orthorhombic lanthanum oxycarbonate (Cmcm, no. 63), element: O; DFT (r2SCAN); average O 1s screening shift: 2.05 eV